Computed values

FeSc2Zn6 (C2/m, #12) was studied in DFT-r2SCAN, where its average partial charge on scandium by Bader partitioning equals 1.54 e, its average partial charge on iron by Bader partitioning equals -0.31 e and its average partial charge on zinc by Bader partitioning equals -0.46 e.

Ti6CrMn3Ir2 (Amm2) was studied in DFT-PBEsol, where its electronic DOS in a window of about ±0.4 eV centered on the Fermi energy equals 0.768 states/eV per atom, its DOS spin polarization near EF equals -23.49 %, its maximum spin magnetic moment on a single atom equals 0.951 μ_B and its mixing enthalpy with respect to Cmmm Ti6CrMn5 and Cmmm Ti6CrIr5 equals -92.07 meV/atom.